DFT results

HSE06 run on amorphous Si65Y35 oxide (remark: a learned potential made the glass) finished: theoretical band gap including tail states = 5.789 eV
HSE06 run on amorphous Si44Y42La14 oxynitride with 36% N (remark: a learned potential made the glass) finished: theoretical band gap including tail states = 4.183 eV
HSE06 run on non-crystalline Si24.1Sc6.9Ti3.4O65.5 (remark: a learned potential made the glass) finished: theoretical band gap including tail states = 4.564 eV
r2SCAN run on non-crystalline Zr2Al2O7 (remark: a learned potential made the glass) finished: theoretical band gap including tail states = 4.08 eV